| formula | symmetry | functional | result |
|---|---|---|---|
| Ag2UO4 | I4/mmm | SevenNet-0 (machine-learned potential) | unit-cell volume (14 atoms) 223.0 Å³ |
| Gd3RuO6 | P21/c | r²SCAN | unit cell volume 263.4 Å³; number of atoms in the cell 20 |
| IrCuAl2 | Cmme | HSE | unit-cell volume 212.9 Å³; number of atoms in the cell 16 |
| Al4GeO8 | C2/m | r²SCAN | volume of the unit cell 257.1 Å³; number of atoms in the cell 26 |
| Ca3SeC3 | P-6m2 | r²SCAN | unit-cell volume (7 atoms) 132.9 Å³; volume per atom 18.98 Å³ |
| stishovite (SiO2) | P42/mnm | r²SCAN | unit cell volume 46.38 Å³; number of formula units Z 2; volume per atom 7.730 Å³ |
| MgPtGa2 | Fm-3m | r²SCAN | cell volume V (16 atoms) 251.4 Å³ |
| MgCdP2O7 | P21/c | HSE | cell volume 536.4 Å³; number of atoms in the cell 44 |
| HfS2 | P-3m1 | r²SCAN | unit cell volume (Z = 1) 70.68 Å³; volume per atom 23.56 Å³ |
| Ca2ScPd4Ge3 | P-4m2 | MACE-MPA-0 (machine-learned potential) | volume of the conventional unit cell (10 atoms) 197.1 Å³ |
| ZrSiCSn | Pmn21 | MACE-MPA-0 (machine-learned potential) | volume of the conventional unit cell 134.4 Å³; number of atoms in the cell 8 |
| Ba4CaSc3Sb4 | I-42m | GGA-PBEsol | unit-cell volume 781.2 Å³; number of formula units Z 2 |